With PBEsol, we obtain for Mg₆Ir₂Ag [P3̄m1] a cell volume (9 atoms) of 151.7 Å³.
Calculations on KUTaO₆ [Cmme] with r²SCAN yield a cell volume (Z = 4) of 768.2 Å³ and a volume per atom of 21.34 Å³.
With r²SCAN, we obtain for Cd₄SSe₂Te [I4̄m2] a cell volume of 380.4 Å³ and a number of formula units Z of 2.
With r²SCAN+rVV10, we obtain for Ag₄HfSe₄ [I4̄2m] a cell volume (Z = 2) of 457.7 Å³.
Calculations on NaCaZn₂Ge₂ [P3̄m1] with r²SCAN yield a cell volume (6 atoms) of 123.1 Å³ and a volume per atom of 20.51 Å³.
With BEEF-vdW, we obtain for Ba₃GeS₄ [P4/mmm] a cell volume (8 atoms) of 248.8 Å³.
With PBEsol, we obtain for Ti₂IrN [R3̄m] a cell volume (hexagonal axes) of 145.0 Å³, a number of atoms in the cell of 12 and a volume per atom of 12.08 Å³.
Calculations on barium fluoride [P4/nmm] with PBEsol yield a cell volume (6 atoms) of 105.9 Å³.
Calculations on Rb₂H₂Te [C2/c] with mBEEF yield a cell volume of 637.5 Å³, a number of atoms in the cell of 20 and a volume per atom of 31.88 Å³.
With PBEsol, we obtain for Sc₄As₃Sb [Cmmm] a cell volume of 335.8 Å³ and a number of formula units Z of 2.
Calculations on Ca₂AgAl₇ [P4mm] with HSE06 yield a cell volume of 207.5 Å³ and a number of formula units Z of 1.
With r²SCAN+SOC, we obtain for WV5N3 [P3m1] a cell volume (Z = 1) of 96.51 Å³.
With PET-OMat-S (machine-learned potential), we obtain for CoNiGeSi [Pmn2₁] a cell volume (8 atoms) of 101.5 Å³ and a volume per atom of 12.69 Å³.
Calculations on WPtAl₂ [P4/mmm] with AM05+SOC yield a cell volume of 57.65 Å³, a number of formula units Z of 1 and a volume per atom of 14.41 Å³.
Calculations on CdHgSe₂ [R3m] with LDA yield a cell volume (hexagonal axes) of 332.0 Å³, a number of formula units Z of 3 and a volume per atom of 27.67 Å³.
With r²SCAN, we obtain for CsRbO₂ [Imm2] a cell volume of 194.3 Å³ and a number of formula units Z of 2.
With r²SCAN, we obtain for La₂YCoSn [P4/mmm] a cell volume of 141.4 Å³, a number of atoms in the cell of 5 and a volume per atom of 28.28 Å³.
With PBE, we obtain for LaScB₄C₄ [P4/m] a cell volume of 105.9 Å³ and a number of formula units Z of 1.
With MACE-MPA-0 (machine-learned potential), we obtain for Pt2Al3 [P-3m1] a cell volume (5 atoms) of 80.79 Å³.
With PBE, we obtain for Al2In2PAs2Sb [Pmm2] a cell volume of 216.8 Å³ and a number of formula units Z of 1.
With r²SCAN, we obtain for Hf2Zr3Ga [P4/mmm] a cell volume of 129.9 Å³, a number of formula units Z of 1 and a volume per atom of 21.65 Å³.
Calculations on Ga₂Al₃P₃As₂ [R3m] with r²SCAN yield a cell volume (hexagonal axes, 30 atoms) of 641.3 Å³.
Calculations on Pt₂CuZn₅ [I4/mmm] with vdW-DF-cx yield a cell volume of 216.2 Å³ and a number of formula units Z of 2.
Calculations on MgCdZn₂O₄ [P3m1] with PBEsol yield a cell volume of 102.6 Å³ and a number of atoms in the cell of 8.
With PBEsol+D3(BJ), we obtain for Mg5S3Te2 [Imm2] a cell volume of 520.3 Å³ and a number of atoms in the cell of 20.
Calculations on Ru₂VO₅ [Cc] with r²SCAN+U yield a cell volume of 338.6 Å³ and a number of atoms in the cell of 32.
With r²SCAN+rVV10, we obtain for Tl₂PdBr₄ [P4/mmm] a cell volume (7 atoms) of 233.0 Å³.
With r²SCAN+rVV10, we obtain for K₄Na₁₄Ba₉O₁₈ [P3̄m1] a cell volume (45 atoms) of 792.4 Å³.
Calculations on A15 iron [Pm3̄n] with r²SCAN yield a cell volume (8 atoms) of 96.08 Å³.
Calculations on Zr6AlSiC4 [P-6m2] with MACE-MPA-0 (machine-learned potential) yield a cell volume of 186.8 Å³, a number of atoms in the cell of 12 and a volume per atom of 15.57 Å³.
Calculations on KFe₂O₄(O₂) [P1̄] with r²SCAN+U yield a cell volume of 224.6 Å³, a number of formula units Z of 2 and a volume per atom of 12.48 Å³.
With PBEsol, we obtain for Mg₃ZnTe₄ [P4̄3m] a cell volume of 255.7 Å³ and a number of formula units Z of 1.